BaSrCrSnO$_{6}$ (space group F$\bar{4}$3m, #216) was studied in HSE06, where its calculated bandgap energy equals 2.2 eV. Within r2SCANh, PbGd15O24 (space group R-3) is found to have a r2SCANh band gap of 2.07 eV and a r²SCANh direct–fundamental gap difference of 0.12 eV. Ag2AuNpO6 (space group C2/m) was studied in HSE06, where its calculated bandgap energy equals 1.4 eV. amorphous La$_{23.9}$Ti$_{13.4}$O$_{62.7}$ was studied in r2SCAN+rVV10 (remark: a learned potential made the glass), where its electronic dielectric constant equals 4.44 and its static dielectric constant equals 24.9. SrCo$_{2}$(PO$_{4}$)$_{2}$ (space group P$\bar{1}$, #2) was studied in r2SCAN+U, where its calculated bandgap energy equals 3.7 eV. chromium oxide hydroxide (CrO(OH)) (space group R3m, #160) was studied in r2SCAN+U+rVV10, where its effective hole mass parallel to the ab plane equals 2.2 m_e and its hole eff. mass (c direction) equals 2.0 m_e. Within r2SCAN+rVV10, Pb$_{6}$Te$_{5}$ (space group C2/m, #12) is found to have a net spin moment of 0.0 μB per atom. Sc2Rh5GaB2 (space group P4/mbm) was studied in r²SCAN, where its interband ε$_{2}$ at 0.5 eV equals 41, its interband ε$_{2}$ at 0.75 eV equals 44, its interband ε$_{2}$ at 1 eV equals 27, its interband ε$_{2}$ at 1.25 eV equals 24, its interband ε$_{2}$ at 1.5 eV equals 23 and its interband ε$_{2}$ at 2 eV equals 19.